WC predicts that half-Heusler MgAuSn has a near-Fermi-level density of states (DOS, window half-width ≈ 0.2 eV) of 0.340 states/eV per atom and an avg. Fermi velocity v_F of 10.13 10⁵ m/s. PBE predicts that MgAgAs-type YAuPb has a near-Fermi-level density of states (DOS, window half-width ≈ 0.2 eV) of 0.079 states/eV per atom. PBEsol gives Cu3P (space group P63/mmc) a near-Fermi-level density of states (DOS, window half-width ≈ 0.2 eV) of 0.077 states/eV per atom. revPBE gives A15 Nb3Ga a near-Fermi-level density of states (DOS, window half-width ≈ 0.2 eV) of 1.533 states/eV per atom.